- Mg<sub>3</sub>Al<sub>4</sub>Mo(HPO<sub>4</sub>)<sub>4</sub>(PO<sub>4</sub>)<sub>4</sub>·8H<sub>2</sub>O (P1): r²SCAN unit-cell volume (Z = 1) 763.8 Å³
- B2 MgSc (Pm-3m): GGA-PBEsol conventional cell volume 45.21 Å³, number of formula units Z 1
- NiI (Fm-3m): GGA-PBEsol unit cell volume (8 atoms) 152.1 Å³
- GaHgVZn (Pmmm): GGA-PBEsol unit cell volume (4 atoms) 61.40 Å³, volume per atom 15.35 Å³